r2SCAN+rVV10 predicts that an YMg(111) (Pm-3m)/Nb2O5(100) (C2/c) stack has a minimum interfacial distance of 2.01 Å and a dipole-induced potential shift at the interface of -2.12 eV.
DFT-r2SCAN gives Na2AuF8 (C2/m) a volume per atom of 14 A^3/atom.
r2SCAN+U gives Tl2PbNp3O12 (C2/m) a mean Bader effective charge QB of Tl of 0.85 e, a mean Bader effective charge QB of Pb of 1.50 e, a mean Bader effective charge QB of Np of 2.93 e and a mean Bader effective charge QB of O of -1.00 e.
DFT-HSE06 predicts that MgHg2ZnTe4 (P-4m2) has an electron effective mass m* of 0.08 m_e.
DFT-r2SCAN gives Rh2FeAl (P4/mmm) a worst-axis ρ0λ of 29.2 ×10⁻¹⁶ Ω m² and a charge-current spin polarization Pj of 44 %.
PET-OMat-S (machine-learned potential) predicts that Ti5VAu2 (P-4m2) has a lowest ω_opt(Γ) (< 0 if imaginary) of 98.24 cm⁻¹.
r2SCAN+U predicts that BaLaFeMoO6 (P21/m) has a formation energy of -2.7 eV atom⁻¹.
DFT-r2SCAN predicts that Li2UPu3S6 (C2/m) has an abs(m_spin) on U (SOC) of 2.36 μ_B and an abs(m_spin) on Pu (SOC) of 4.71 μ_B.